Calculated properties

With r2SCAN+SOC, we obtain for cubic HgRb2Te in Fm-3m a r²SCAN bandgap including SOC of 1.98 eV. With DFT (r2SCAN), we obtain for monoclinic Mo2Sc2C3 in C2/m an unscreened plasma energy of the conduction electrons of 2.69 eV, a lowest unscreened intraband plasma energy over electric-field directions of 2.12 eV, a first (lowest) plasmon energy of 19.44 eV, an opaque-surface solar absorptance α_sol of 49 %, a visible transmittance T_vis at a film thickness of 10 nm of 26 % and a width of the hyperbolic frequency range of 0.00 eV. Calculations on tetragonal In5IrRh4 in P4/mmm with DFT (r2SCAN) yield a shear modulus of 68.0 GPa, a Young modulus of 181 GPa, a Poisson ratio of 0.33, a ρ_calc of 11.9 g/cm³, an incompressibility K of 177 GPa and an A^U of 0.98. Calculations on trigonal AlInP2 in P3m1 (+3% biaxial strain parallel to (0001), zero out-of-plane strain) with DFT-LDA yield an E(ε) − E(0) of 21.87 meV/atom and a mean in-plane stress σ_∥ (positive = tensile) of 5.092 GPa. With DFT (PBEsol), we obtain for monoclinic TiHfGe2O8 in C2/m a θ_D^el of 642.8 K. With r2SCAN+rVV10, we obtain for orthorhombic Sn2CaSe3 in Immm a bulk modulus of 54 GPa. Calculations on Ag4Cu8PtP3S16 in P1 with DFT (r2SCAN) (remark: the magnetic order is undecided) yield a magnetic moment of 0.03 μB per atom. Calculations on trigonal Ta2BaO6 in P-31m with hybrid DFT (HSE06) yield an electronic dielectric constant of 3.50, a lowest Γ-point optical vibrational wavenumber of 34 cm-1 and a highest zone-centre phonon wavenumber with the longitudinal-optical (LO) correction of 786 cm-1. Calculations on cubic AuCu4Dy in F-43m with DFT (r2SCAN) yield a Re(ε) at 633 nm of 5.1 and an Im(ε) at 633 nm of 12. With DFT (r2SCAN), we obtain for tetragonal AlGa4Au3Ca2 in P-4m2 a Re(ε) at 633 nm of -3.9 and an Im(ε) at 633 nm of 13. With r2SCAN+rVV10 and r2SCAN, we obtain for BaAg2GeSe2S2 in C2 a dimensionless Fröhlich hole–phonon coupling constant of 1.19, a polaronic binding energy of a hole of 24 meV, an effective mass of the hole polaron of 0.51 m₀ and an average energy of the polar longitudinal-optic modes of 20 meV. With r2SCAN shifted to the HSE06 gap, we obtain for tetragonal Bi2PdFeHf2 in I-42d an index of refraction at 589 nm for light polarized perpendicular to the c-axis of 6.04 and a refractive index for 589 nm light polarised parallel to the c-axis of 5.78. With DFT (r2SCAN), we obtain for Ti8N7 in P4332 a heat of formation of -1.88 eV per atom. With PET-MAD corrected by r2SCAN, we obtain for hexagonal Zn3Zr in P6_3/mmc (temperature: 1000) a max(α_a, α_b, α_c) − min(α_a, α_b, α_c) for 300–1000 K (MD, DFT-corrected potential) of 8.7 ppm/°C. With GLLB-SC, we obtain for monoclinic Sn2H2Cl4 in P2_1/c (at a pressure of 1 GPa) a theoretical VBM–CBM gap of 5.01 eV. Calculations on tetragonal Rh4VMg3 in P4/mmm with DFT (r2SCAN) yield an electric field gradient V_zz at V of 1.15 ×10²¹ V/m², a vanadium electric field gradient (EFG) asymmetry parameter of 0.00, a V quadrupolar coupling magnitude of 1.45 MHz and a V NQR frequency ν_NQR (highest line) of 0.310 MHz. With r2SCAN with HSE06 band edges, we obtain for the point defect S_F in monoclinic HfKS2F in P2_1/m (remark: further charges may be stable) a ZPL energy for electron capture by the 0 charge state of 1.38 eV, a reorganization energy for electron capture by the q = 0 defect of 1.28 eV, a mean phonon energy E_ph for capture of an electron by the 0 charge state of 27 meV, a lower-bound Huang-Rhys factor for capture of an electron by the defect with charge 0 of 46.9 and a classical ΔE_b for nonradiative electron capture at charge 0 of 0.00 eV. With r2SCAN+rVV10 with HSE06 band edges, we obtain for the point defect V_Cu in orthorhombic CuYBaTe3 in Cmcm an ε(0/1−) − E_v of 0.02 eV and an E_c − ε(0/1−) of 1.14 eV. With DFT (r2SCAN), we obtain for SmNiAs in P-6m2 a width of the hyperbolic frequency range of 0.00 eV and a mean interband ε″ (800–2500 nm) of 15. With DFT (r2SCAN), we obtain for Li2TiN2 in P-3m1 a heat of formation of -1.23 eV per atom. Calculations on tetragonal Ni2MgLa2 in P4/mbm with DFT (r2SCAN) yield a shortest Ni–Ni bond length of 2.58 Å, a d_NN(La–Ni) of 2.97 Å and a d_NN(Mg–Ni) of 3.04 Å. Calculations on monoclinic Co2P2O7 in C2/c with r2SCAN+U yield a d_NN(P–O) of 1.50 Å and a d_NN(Co–O) of 1.98 Å. With DFT (r2SCAN), we obtain for Y3Ni19B10 in C2/m a shear modulus of 87.4 GPa, a Young modulus of 231 GPa, a Poisson ratio of 0.32, a ρ_calc of 7.63 g/cm³, an incompressibility K of 218 GPa and an A^U of 0.26. With r2SCAN+U, we obtain for cobaltarthurite (CoFe2(AsO4)2(OH)2·4H2O) an electric field gradient V_zz at As of -5.73 ×10²¹ V/m², an arsenic electric field gradient (EFG) asymmetry parameter of 0.87, an As quadrupolar coupling magnitude of 43.1 MHz and an As NQR frequency ν_NQR (highest line) of 24.1 MHz.